Computed values

* Pt₅ScB in P4/mmm: r²SCAN E above hull 45 meV/atom, energy of cohesion 6.25 eV/atom, total density of states (TDOS) at EF 0.47 per eV per atom, unrenormalized Sommerfeld coefficient γ0 7.70 mJ/(mol K²), density ρ 16.83 g/cm³, SOC-corrected formation energy -0.697 eV/atom
* VNi6Zn5 in Cmmm: r²SCAN E above hull 30 meV/atom, energy of cohesion 3.54 eV/atom, total density of states (TDOS) at EF 0.57 per eV per atom, unrenormalized Sommerfeld coefficient γ0 16.2 mJ/(mol K²), density ρ 8.68 g/cm³
* GaTa₄C₂P in P-6m2: r²SCAN E above hull 37 meV/atom, energy of cohesion 7.36 eV/atom, total density of states (TDOS) at EF 0.31 per eV per atom, unrenormalized Sommerfeld coefficient γ0 5.76 mJ/(mol K²), density ρ 12.7 g/cm³, SOC-corrected formation energy -0.697 eV/atom
* AuAc₄O₇ in C2/m: r²SCAN E above hull 36 meV/atom, energy of cohesion 6.18 eV/atom, total density of states (TDOS) at EF 0.04 per eV per atom, unrenormalized Sommerfeld coefficient γ0 1.0 mJ/(mol K²), density ρ 9.67 g/cm³, SOC-corrected formation energy -3.059 eV/atom